Simulation summary

Rh2PdCu9 in P4/mmm; r²SCAN; resistivity times mean free path along worst axis: 8.94 ×10⁻¹⁶ Ω m²
BaGe$_{2}$Ni$_{2}$ in C2/m; r²SCAN; resistivity times mean free path along worst axis: 24.2 ×10⁻¹⁶ Ω m²
Al$_{6}$Au$_{12}$Ba in R$\bar{3}$m; r²SCAN; resistivity times mean free path along worst axis: 19.2 ×10⁻¹⁶ Ω m²
Al$_{2}$InY$_{8}$ in Immm; r²SCAN; resistivity times mean free path along worst axis: 123 ×10⁻¹⁶ Ω m²
CaIrSn in P4/nmm; r2SCAN+rVV10; resistivity times mean free path along worst axis: 27.9 ×10⁻¹⁶ Ω m²
Sc9In2Ga in P4/mmm; r²SCAN; resistivity times mean free path along worst axis: 30.1 ×10⁻¹⁶ Ω m²; spin polarisation of current: 35 %
Ag$_{6}$Al$_{6}$Ca in Immm; r²SCAN; resistivity times mean free path along worst axis: 20.2 ×10⁻¹⁶ Ω m²
EuGe$_{4}$LaPt$_{2}$ in Amm2; r²SCAN; resistivity times mean free path along worst axis: 43.4 ×10⁻¹⁶ Ω m²
B$_{4}$HfV in P6/mmm; r²SCAN; resistivity times mean free path along worst axis: 11.9 ×10⁻¹⁶ Ω m²
CuRh$_{2}$Sn$_{4}$ in R$\bar{3}$m; r²SCAN; resistivity times mean free path along worst axis: 22.7 ×10⁻¹⁶ Ω m²
Ga$_{3}$IrY$_{3}$ in C2/m; r²SCAN; resistivity times mean free path along worst axis: 59.9 ×10⁻¹⁶ Ω m²
Ag$_{6}$Sb$_{2}$Sr in P4/mmm; r²SCAN; resistivity times mean free path along worst axis: 20.5 ×10⁻¹⁶ Ω m²